Simulation summary

compound	space group	theory	result
Ba2RhCuN	P4/mmm	r²SCAN+rVV10	N NQCC (absolute value) 1.87 MHz; highest pure quadrupole resonance frequency of nitrogen 1.40 MHz
NaLaSeS	R3m, #160	r²SCAN+rVV10	La NQCC (absolute value) 21.6 MHz; highest pure quadrupole resonance frequency of lanthanum 4.63 MHz; EFG tensor eigenvalue Vzz for Se 0.58 ×10²¹ V/m²; asymmetry parameter of the electric field gradient at Se 0.00; EFG tensor eigenvalue Vzz for S -0.22 ×10²¹ V/m²; asymmetry parameter of the electric field gradient at S 0.00
Ba6Au2NS	P21/c, #14	r²SCAN+rVV10	S NQCC (absolute value) 1.15 MHz; highest pure quadrupole resonance frequency of sulfur 0.609 MHz
GeOSe	I212121, #24	DFT (r2SCAN)	O NQCC (absolute value) 7.70 MHz; highest pure quadrupole resonance frequency of oxygen 2.22 MHz; EFG tensor eigenvalue Vzz for Se -44.6 ×10²¹ V/m²; asymmetry parameter of the electric field gradient at Se 0.47
Li4Be3(PO4)3Cl	P-43n, #218	DFT (r2SCAN)	Be NQCC (absolute value) 0.088 MHz; highest pure quadrupole resonance frequency of beryllium 0.044 MHz; EFG tensor eigenvalue Vzz for P -0.177 ×10²¹ V/m²; asymmetry parameter of the electric field gradient at P 0.00; EFG tensor eigenvalue Vzz for O 9.26 ×10²¹ V/m²; asymmetry parameter of the electric field gradient at O 0.34
SrAgSCl	R-3m	r²SCAN+rVV10	Cl NQCC (absolute value) 1.78 MHz; highest pure quadrupole resonance frequency of chlorine 0.888 MHz
Hf2MnNi3	P63/mmc	DFT (r2SCAN)	Mn NQCC (absolute value) 22.8 MHz; highest pure quadrupole resonance frequency of manganese 6.85 MHz; EFG tensor eigenvalue Vzz for Ni 1.29 ×10²¹ V/m²; asymmetry parameter of the electric field gradient at Ni 0.58; Ni NQCC (absolute value) 5.05 MHz; highest pure quadrupole resonance frequency of nickel 2.66 MHz
NaCuCo2F8	Cmmm, #65	r²SCAN+U	Cu NQCC (absolute value) 33.5 MHz; highest pure quadrupole resonance frequency of copper 17.0 MHz; EFG tensor eigenvalue Vzz for Co -9.48 ×10²¹ V/m²; asymmetry parameter of the electric field gradient at Co 0.80; Co NQCC (absolute value) 96.3 MHz; highest pure quadrupole resonance frequency of cobalt 19.2 MHz
Li2Cu2NpTe4	C2/m, #12	r²SCAN+rVV10	Cu NQCC (absolute value) 3.57 MHz; highest pure quadrupole resonance frequency of copper 2.03 MHz
LiBaCoF6	P21/c, #14	r²SCAN+U	Ba NQCC (absolute value) 40.6 MHz; highest pure quadrupole resonance frequency of barium 21.3 MHz; EFG tensor eigenvalue Vzz for Co 18.8 ×10²¹ V/m²; asymmetry parameter of the electric field gradient at Co 0.11; Co NQCC (absolute value) 191 MHz; highest pure quadrupole resonance frequency of cobalt 40.8 MHz
CeHO	R-3m, #166	DFT (r2SCAN)	H NQCC (absolute value) 0.0048 MHz; highest pure quadrupole resonance frequency of hydrogen 0.0044 MHz
C7H9CuIN	C2/c, #15	r²SCAN+rVV10	Cu NQCC (absolute value) 31.6 MHz; highest pure quadrupole resonance frequency of copper 16.0 MHz; EFG tensor eigenvalue Vzz for I -25.9 ×10²¹ V/m²; asymmetry parameter of the electric field gradient at I 0.79; I NQCC (absolute value) 431 MHz; highest pure quadrupole resonance frequency of iodine 118 MHz